| compound | space group | theory | result |
|---|---|---|---|
| TlIr3S5 | C2/m | r2SCAN+rVV10 | conventional cell volume 685.1 Å³; number of atoms in the cell 36 |
| Pt8Ga2Ge | C2/m, no. 12 | r²SCAN | conventional cell volume 342.8 Å³; number of formula units Z 2 |
| K2MgSnS4 | I-4, no. 82 | r2SCAN+rVV10 | conventional cell volume (16 atoms) 436.5 Å³ |
| Hf3Mo3BeAs2 | P-62m | PBEsol | conventional cell volume 143.3 Å³; number of formula units Z 1; volume per atom 15.92 Å³ |
| Fe8Pt6CoPd | P-1, no. 2 | PBEsol | conventional cell volume (16 atoms) 209.2 Å³ |
| Mg3P2 | Pn-3m, no. 224 | r²SCAN | conventional cell volume 214.0 Å³; number of formula units Z 2 |
| ThIr2Si2 | P4/nmm | r²SCAN | conventional cell volume (Z = 2) 173.3 Å³; volume per atom 17.33 Å³ |
| Sr7CaIr2O12 | R32, no. 155 | r²SCAN | conventional cell volume (hexagonal axes, 66 atoms) 960.3 Å³; volume per atom 14.55 Å³ |
| BaNb2O6 | C2/m, no. 12 | PET-MAD-S 1.6 (machine-learned potential) | conventional cell volume (18 atoms) 281.8 Å³; volume per atom 15.66 Å³ |
| Fr2ZnF5 | P4/mmm, no. 123 | TM | conventional cell volume 175.1 Å³; number of formula units Z 1; volume per atom 21.89 Å³ |
| TiWRu2 | P4/mmm, no. 123 | PBEsol | conventional cell volume 57.29 Å³; number of formula units Z 1 |
| HfZrMoIr | F-43m | r²SCAN | conventional cell volume (Z = 4) 282.7 Å³ |
| RbCm2F8 | C2/m | r²SCAN | conventional cell volume (22 atoms) 339.0 Å³ |
| Ca3Sn12(BO3)10 | P-1, no. 2 | r²SCAN | conventional cell volume (Z = 1) 886.0 Å³; volume per atom 16.11 Å³ |
| Zr3Ti2TaN6 | C2/m, no. 12 | r²SCAN | conventional cell volume 262.8 Å³; number of atoms in the cell 24 |
| MoP | P-6m2 | rev-vdW-DF2 | conventional cell volume (Z = 1) 28.89 Å³ |
| LaZrAgN | Cmcm | r²SCAN | conventional cell volume (Z = 4) 314.3 Å³ |
| CdZn5SSe5 | Pm, no. 6 | r²SCAN | conventional cell volume (12 atoms) 277.2 Å³; volume per atom 23.10 Å³ |
| Hf2ZrN | Pnna, no. 52 | r²SCAN | conventional cell volume (Z = 4) 283.6 Å³; volume per atom 17.73 Å³ |
| Nb5CN4 | P-6m2, no. 187 | r²SCAN | conventional cell volume 109.8 Å³; number of atoms in the cell 10; volume per atom 10.98 Å³ |
| TiRu6Al5 | Cmmm, no. 65 | PBEsol | conventional cell volume (Z = 2) 320.3 Å³ |
| Al2InP3 | P6322, no. 182 | TM | conventional cell volume (12 atoms) 208.9 Å³; volume per atom 17.41 Å³ |
| Hf6FeSe2 | P-62m | r²SCAN | conventional cell volume (9 atoms) 167.8 Å³ |
| LuZr2N3 | P-3m1, no. 164 | PBEsol | conventional cell volume (6 atoms) 72.69 Å³ |